First-principles data

Q: What does r2SCAN+rVV10 give for TcBr3 [Pmmn]?
A: The rate of change of the band gap with pressure is -17.5 meV/GPa, the calculated ∂E<sub>g</sub>/∂(ln V) is 0.28 eV, the calculated direct band gap deformation potential ∂E<sub>g</sub>,dir/∂ln V is 0.38 eV, the volume scaling exponent of the magnetic moment is 0.46 and the K is 15.9 GPa.

Q: What does r2SCAN+rVV10 give for Sr<sub>2</sub>Au<sub>2</sub>Bi [P4/mbm]?
A: The Au 5d PDOS per atom integrated over occupied states is 9.8, the E<sub>F</sub>-referenced center of mass of the occupied Au 5d partial DOS is -4.54 eV, the Bi 6s PDOS per atom integrated over occupied states is 1.9, the E<sub>F</sub>-referenced center of mass of the occupied Bi 6s partial DOS is -10.82 eV, the Bi 6p PDOS per atom integrated over occupied states is 4.1 and the E<sub>F</sub>-referenced center of mass of the occupied Bi 6p partial DOS is -2.13 eV.

Q: What does rev-vdW-DF2 give for tin ditelluride [P-3m1]?
A: The volume is 31.3 Å^3/atom.

Task: estimate the LDA result for Nb<sub>4</sub>O<sub>5</sub> [P4<sub>2</sub>/nmc].
Answer: electronic density of states near the Fermi level (within about 0.4 eV) 0.326 states/eV per atom

Task: estimate the r2SCAN+rVV10 result for the (20-1) face of YNb<sub>2</sub>O<sub>6</sub> [C2/m].
Answer: work function φ 3.59 eV

Q: What does r2SCAN+rVV10 give for CuHgZnAlTe4 [I-4]?
A: The ΔH<sub>f</sub> is -0.37 eV/atom.

Q: What does r2SCAN+rVV10 with HSE06 band edges give for the H<sub>i</sub> defect in Sr<sub>4</sub>BiI<sub>5</sub> [C2/m] (under the most favorable growth conditions for the defect) (remark: further charges may be stable)?
A: The formation energy (charge +1, Fermi level at VBM) is 0.93 eV and the formation energy (charge -1, Fermi level at VBM) is 2.17 eV.

Task: estimate the r2SCAN+rVV10 with HSE06 band edges result for P6<sub>3</sub>/mmc AgAlO<sub>2</sub> (10-10) with a Fm-3m Ag (110) overlayer (remark: this method failed a lab check: a barrier's change between two metals on one substrate).
Answer: electron barrier height 0.886 eV and hole barrier height 1.99 eV

Q: What does r²SCAN give for Ca<sub>4</sub>Ti<sub>4</sub>GeSi<sub>3</sub>O<sub>20</sub> [P1] (remark: signs depend on the cell's orientation)?
A: The e<sub>21</sub> component of the piezoelectric stress tensor is 0.03 C/m², the e<sub>22</sub> component of the piezoelectric stress tensor is -2.04 C/m², the e<sub>23</sub> component of the piezoelectric stress tensor is -0.54 C/m², the e<sub>24</sub> component of the piezoelectric stress tensor is -0.05 C/m², the e<sub>25</sub> component of the piezoelectric stress tensor is -0.02 C/m² and the e<sub>26</sub> component of the piezoelectric stress tensor is 1.24 C/m².

Q: What does PBEsol give for HgSnBi<sub>2</sub> [Pmmn]?
A: The electronic density of states near the Fermi level (within about 0.2 eV) is 0.492 states/eV per atom.

Q: What does PET-OMat-S (machine-learned potential) give for Mo4GeSn3 [P-43m]?
A: The lowest zone-center optical phonon frequency (negative if imaginary) is -52.31 1/cm.

Task: estimate the PBEsol result for LuTaN<sub>2</sub>O [Ima2].
Answer: lowest zone-center optical phonon frequency (negative if imaginary) 68.38 1/cm, mean electronic dielectric constant ε<sub>∞</sub> 10.12 and orientationally averaged refractive index in the long-wavelength limit 3.180